Computed values

PBEsol run on Al1 Nb3 Pt1 Ta3 in #146 finished: conventional cell volume (hexagonal axes) = 406.8 Å³, number of atoms in the cell = 24
r2SCAN run on Fe2 In1 Si1 in #123 (remark: doubtful: it relaxed to a cell whose proportions differ from the given one's by over 8%) finished: unit cell volume = 54.83 Å³, number of formula units Z = 1
SevenNet-l3i5 (machine-learned potential) run on Co1 Cu5 Ni6 in #71 finished: unit cell volume = 267.8 Å³, number of formula units Z = 2
LDA run on I1 P1 Zr1 in #156 finished: unit cell volume = 76.29 Å³, number of atoms in the cell = 3